Computed values

At the r²SCAN+rVV10 level, La4AsP2N in Cmcm, no. 63 shows a distance to the convex hull of 115 meV/atom, an E_coh per atom of 5.63 eV/atom and a mass density of 5.39 g/cm^3. According to r²SCAN+rVV10, Zn3InAlSe6 in R3 has a distance to the convex hull of 20 meV/atom, an E_coh per atom of 3.34 eV/atom and a mass density of 5.04 g/cm^3. At the r²SCAN+rVV10 level, AgC2O2 in P21/c, no. 14 shows a distance to the convex hull of 432 meV/atom, an E_coh per atom of 5.26 eV/atom and a mass density of 4.61 g/cm^3. According to r²SCAN+rVV10, Rb2CeCl6 in P-3m1 has a distance to the convex hull of 0.0 meV/atom, an E_coh per atom of 3.91 eV/atom and a mass density of 3.26 g/cm^3. At the r2SCAN level, LaTaO4 in Pbca shows a distance to the convex hull of 19 meV/atom, an E_coh per atom of 7.38 eV/atom, a mass density of 7.67 g/cm^3, a ΔE_f with SOC of -3.500 eV/atom and a binding energy per atom relative to free atoms (SOC included) of 7.29 eV/atom. According to r2SCAN, Na5HF4 in R-3m, no. 166 has a distance to the convex hull of 3 meV/atom, an E_coh per atom of 3.54 eV/atom and a mass density of 2.58 g/cm^3. According to r²SCAN+U, Na4MnO4 in P-1, no. 2 has a distance to the convex hull of 27 meV/atom and a mass density of 2.93 g/cm^3. At the r²SCAN+U level, Cu3TaNbO8 in P1, no. 1 shows a distance to the convex hull of 20 meV/atom, a mass density of 6.57 g/cm^3 and a ΔE_f with SOC of -2.026 eV/atom. According to r²SCAN+rVV10, FrLaZnTe3 in Cmcm has a distance to the convex hull of 0.0 meV/atom, a mass density of 5.73 g/cm^3 and a ΔE_f with SOC of -1.327 eV/atom. According to r2SCAN, cubic perovskite barium titanium oxide has a distance to the convex hull of 9 meV/atom, an E_coh per atom of 6.45 eV/atom and a mass density of 6.08 g/cm^3. In the lab, it shows a density of 6.02 g/cm³ (cubic). According to r²SCAN+rVV10, C2H5LiO2 in Pbca has a distance to the convex hull of 166 meV/atom, an E_coh per atom of 4.18 eV/atom and a mass density of 1.45 g/cm^3. At the r²SCAN+rVV10 level, Ag3TaSe2S2 in Cmm2 shows a distance to the convex hull of 53 meV/atom, an E_coh per atom of 4.15 eV/atom, a mass density of 5.38 g/cm^3 and a ΔE_f with SOC of -0.471 eV/atom. At the r²SCAN+rVV10 level, Rb2HfS3 in Cmcm, no. 63 shows a distance to the convex hull of 0.0 meV/atom, an E_coh per atom of 4.66 eV/atom, a mass density of 4.11 g/cm^3 and a ΔE_f with SOC of -1.734 eV/atom. According to r²SCAN+U, Mg2NiWO6 in R3, no. 146 has a distance to the convex hull of 51 meV/atom and a mass density of 6.17 g/cm^3. At the r²SCAN+U level, Cu(VO)2(PO4)2 in P21/c, no. 14 shows a distance to the convex hull of 0.0 meV/atom and a mass density of 3.76 g/cm^3. According to r²SCAN+rVV10, BaBSe3 in P21/c has a distance to the convex hull of 59 meV/atom, an E_coh per atom of 4.38 eV/atom and a mass density of 4.73 g/cm^3. According to r2SCAN, Pd3V2S8 in Pbam has a distance to the convex hull of 39 meV/atom, an E_coh per atom of 4.15 eV/atom and a mass density of 4.48 g/cm^3. According to r2SCAN, Zr2Ni2GaBi in I-42d, no. 122 has a distance to the convex hull of 0.0 meV/atom, an E_coh per atom of 4.92 eV/atom, a mass density of 8.61 g/cm^3 and a ΔE_f with SOC of -0.601 eV/atom. According to r²SCAN+U, Ag3UI2Br6 in C2/m, no. 12 has a distance to the convex hull of 31 meV/atom and a mass density of 5.34 g/cm^3. At the r²SCAN+rVV10 level, K2NaTlP2 in Ibam, no. 72 shows a distance to the convex hull of 29 meV/atom, an E_coh per atom of 2.49 eV/atom, a mass density of 3.69 g/cm^3 and a ΔE_f with SOC of -0.417 eV/atom. At the r²SCAN+U level, CuMgCoO4 in Imma shows a distance to the convex hull of 8 meV/atom and a mass density of 5.10 g/cm^3. According to r2SCAN, Y3PtSn2 in Pnma, no. 62 has a distance to the convex hull of 23 meV/atom, an E_coh per atom of 5.11 eV/atom, a mass density of 7.33 g/cm^3 and a ΔE_f with SOC of -1.013 eV/atom. At the r²SCAN+U level, TlAg2UCl8 in P-1, no. 2 shows a distance to the convex hull of 54 meV/atom and a mass density of 4.20 g/cm^3. At the r2SCAN level, Na2AgScF6 in R3, no. 146 shows a distance to the convex hull of 23 meV/atom, an E_coh per atom of 4.56 eV/atom and a mass density of 3.67 g/cm^3. According to r2SCAN, Ag2NpO4 in C2/m, no. 12 has a distance to the convex hull of 0.0 meV/atom, an E_coh per atom of 4.86 eV/atom, a mass density of 8.27 g/cm^3 and a ΔE_f with SOC of -1.828 eV/atom. At the r2SCAN level, ErMoB4 in Pbam, no. 55 (remark: 4f levels left out) shows a distance to the convex hull of 0.0 meV/atom and a mass density of 8.15 g/cm^3. At the r2SCAN level, yttrium indate in R-3c, no. 167 shows a distance to the convex hull of 161 meV/atom, an E_coh per atom of 5.71 eV/atom and a mass density of 6.32 g/cm^3. At the r²SCAN+U level, Ac2MgFeO6 in C2/m, no. 12 shows a distance to the convex hull of 0.0 meV/atom, a mass density of 8.39 g/cm^3 and a ΔE_f with SOC of -2.989 eV/atom. According to r²SCAN+rVV10, LiSnI3 in Cmc21, no. 36 has a distance to the convex hull of 25 meV/atom, an E_coh per atom of 2.72 eV/atom, a mass density of 4.37 g/cm^3 and a ΔE_f with SOC of -0.817 eV/atom. According to r2SCAN, NaPr3Ge4O13 in P-1, no. 2 (remark: 4f levels left out) has a distance to the convex hull of 0.0 meV/atom and a mass density of 5.55 g/cm^3. At the r2SCAN level, FrPbF3 in R3c, no. 161 shows a distance to the convex hull of 0.0 meV/atom, a mass density of 7.13 g/cm^3 and a ΔE_f with SOC of -2.607 eV/atom. According to r2SCAN, rubidium copper trifluoride in P4/mbm, no. 127 has a distance to the convex hull of 0.0 meV/atom, an E_coh per atom of 3.84 eV/atom and a mass density of 4.82 g/cm^3.